Calculated properties

When NiSc6Se5 (C2/m) is calculated with r2SCAN, the net spin moment is 0.00 Bohr magnetons per atom.

We ran r2SCAN on La4RhSn2 (P2_1/m) and found that its net spin moment is 0.05 Bohr magnetons per atom.

When trogtalite (cobalt diselenide) is calculated with r2SCAN, the net spin moment is 0.33 Bohr magnetons per atom.

When NiPtF6 (phase not stated) is measured, the saturation moment per atom is 0.138 μB (4.2 K). We ran r2SCAN+U on NiPtF6 (Fm-3m) and found that its net spin moment is 0.00 Bohr magnetons per atom.